monoclinic Fe7Si4O16 (P2_1/c)
functional: r²SCAN+U
mean Bader charge (Fe): 1.64 e
mean Bader charge (Si): 3.30 e
mean Bader charge (O): -1.54 e

orthorhombic Cu2PdSi (Cmcm)
functional: HSE06 hybrid DFT
calculated band gap: 0.00 eV

amorphous InGaZnO4, Ba on In's site
functional: HSE06 hybrid DFT
remark: this method missed its lab check; a learned potential made the glass
standard deviation over sites of the vertical level above valence band (charge 0 to -1): 0.55 eV

RbErS2(0001) [R-3m]/Ag3PSe4(010) [Pmn2_1] stack
functional: r²SCAN+rVV10 with HSE06 band edges
remark: 4f levels left out
valence offset (film less substrate): 1.17 eV
conduction offset (film less substrate): 3.00 eV

Na2GaF5 (Cmcm)
functional: r2SCAN meta-GGA
field gradient Vzz (Na): 0.59 ×10²¹ V/m²
field gradient's asymmetry (Na): 0.54
quadrupole coupling size (Na): 1.47 MHz
highest NQR line (Na): 0.770 MHz
field gradient Vzz (Ga): 7.31 ×10²¹ V/m²
field gradient's asymmetry (Ga): 0.17

triclinic RbSbH2Br8 (P-1)
functional: r²SCAN+rVV10 shifted to the HSE06 gap
refractive index at long wavelengths: 1.91
electronic permittivity: 3.63
refractive index at 589 nm: 2.14
birefringence at long wavelengths: 0.087
birefringence at 589 nm: 0.257
onset of direct absorption at 1 per μm: 2.19 eV

Cs3Ca2USe6 (C2/m)
functional: r²SCAN+rVV10
volume: 32.6 Å³ per atom

orthorhombic CaMgInSn (Pmmm)
functional: r2SCAN meta-GGA
volume: 25.0 Å³ per atom

NbS/Si(001) stack
functional: r2SCAN meta-GGA
interface energy: 0.74 J/m²

Mg3Fe3(PO4)4 (P1)
functional: r²SCAN+U
electrons per atom (filled shells, Fe 3d): 6.2
band centre from the valence band top (filled shells, Fe 3d): -3.35 eV
electrons per atom (filled shells, P 3p): 1.0
band centre from the valence band top (filled shells, P 3p): -6.88 eV
electrons per atom (filled shells, O 2p): 5.2
band centre from the valence band top (filled shells, O 2p): -4.66 eV

SrVO3 (I4/mcm)
functional: r²SCAN+U
quadrupole coupling size (V): 3.84 MHz
highest NQR line (V): 0.771 MHz

rhombohedral Li6OCl4 (R-3c)
functional: r2SCAN meta-GGA
quadrupole coupling size (O): 1.18 MHz
highest NQR line (O): 0.353 MHz

γ-SeO2 (Pmc21)
functional: GW (G0W0@r²SCAN)
calculated band gap: 5.87 eV

orthorhombic CaCN2 (0 1 0) surface (Pnma), CaCN2-terminated, with CaCN2 beneath
functional: r2SCAN meta-GGA
calculated gap at face: 3.69 eV

Mg(BF4)2 (C2/m)
functional: r²SCAN+rVV10
density: 2.76 g/cm³
energy above competing phases: -40 meV/atom
cohesive energy: 5.24 eV/atom

LaAlO3(110) [Pm-3m]/RuSi(110) [P2_13] stack
functional: r²SCAN+rVV10
work of separation: 1.75 J/m²
shortest distance across: 1.67 Å
interface dipole: -1.59 eV

Mg4AuBi (P4/mmm)
functional: r2SCAN meta-GGA
colour CIELAB (L*): 70
colour CIELAB (a*): -2
colour CIELAB (b*): -8
colour CIELAB (C*): 8

tetragonal Sc4Si2N (I4/mmm)
functional: r2SCAN meta-GGA
interband ε2 (3 eV): 11
interband ε2 (5 eV): 7.4

tetragonal PrCr2Si2C (P4/mmm)
functional: r2SCAN meta-GGA
field gradient Vzz (C): 2.56 ×10²¹ V/m²
field gradient's asymmetry (C): 0.00

tetragonal Ti4MoGa (P4/mcc)
functional: HSE06 hybrid DFT
density of states within about 0.4 eV of the Fermi level: 0.808 states/eV per atom
shear modulus (Hill average): 40.76 GPa
Young's modulus (Hill average): 111.2 GPa
elastic constant C11: 169.5 GPa
elastic constant C12: 133.1 GPa
elastic constant C13: 96.53 GPa

Nd4N2Se3 (C2/c), at 300 K
functional: r2SCAN meta-GGA
lattice thermal conductivity: 2.0 W/(m K)
isotopically pure lattice thermal conductivity: 2.0 W/(m K)
lattice thermal conductivity in 100 nm grains: 1.5 W/(m K)
lattice thermal diffusivity: 1.3 mm²/s
isochoric heat capacity: 1.55 MJ/(m³ K)
heat capacity weighted anharmonic linewidth percent of frequency: 1.5

tetragonal YCo2Ge2 (1 0 0) surface (P4/nmm), 6.0 Å thick film
functional: r²SCAN+rVV10
density of states within about 0.2 eV of the Fermi level: 0.621 states/eV per atom

Ag2TeS3 (Cc)
functional: r²SCAN with HSE06 band edges
p type limit above valence band: 0.30 eV
n type limit below conduction band: 0.81 eV

calcium titanate-type MgAl2O4, O self-interstitial (O(i)), Δμ at the growth limit of lowest defect ΔHf
functional: r²SCAN with HSE06 band edges
remark: further charges may be stable
formation energy with Fermi level at valence band top (charge 0): 3.92 eV
formation energy with Fermi level at valence band top (charge -1): 8.19 eV
formation energy with Fermi level at valence band top (charge -2): 13.78 eV